Simulation summary

MoNi8Ir2 (P-1) | r2SCAN | DOS at EF with SOC 1.06 per eV per atom
Ir3HfMg2 (Cmmm, orthorhombic) | r2SCAN | DOS at EF with SOC 0.26 per eV per atom | cohesive energy with SOC 5.50 eV per atom
Au2AgY (Pmmn, orthorhombic) | r2SCAN | DOS at EF with SOC 0.43 per eV per atom
Zn5Pt (Cmmm, orthorhombic) | r2SCAN | DOS at EF with SOC 0.24 per eV per atom | cohesive energy with SOC 2.34 eV per atom
IrHf4As (P4/mcc, tetragonal) | r2SCAN | DOS at EF with SOC 0.79 per eV per atom
BiBa3 (P21/m, monoclinic) | r2SCAN+rVV10 | DOS at EF with SOC 0.34 per eV per atom
Ac2PuN4 (I4/mmm) | r2SCAN | DOS at EF with SOC 0.44 per eV per atom
NbHfMg14 (Amm2, orthorhombic) | r2SCAN | DOS at EF with SOC 0.52 per eV per atom | cohesive energy with SOC 2.17 eV per atom
Y2Pt9Bi (P4/mmm) | r2SCAN | DOS at EF with SOC 0.46 per eV per atom
NiTa4S8 (P63/mmc) | r2SCAN | DOS at EF with SOC 0.28 per eV per atom | cohesive energy with SOC 5.63 eV per atom
IrFeNpU (F-43m, cubic) | r2SCAN | DOS at EF with SOC 0.60 per eV per atom
Au4Pd5Mg4 (I4/m, tetragonal) | r2SCAN | DOS at EF with SOC 0.34 per eV per atom